Formula & Symmetry & Functional & Volume of the conventional unit cell [Å³] & Number of formula units Z \\
\hline
Ba$_{3}$O$_{12}$RbReV$_{2}$ & P$\bar{3}$m1 & DFT-r2SCAN & 640.3 & 2 \\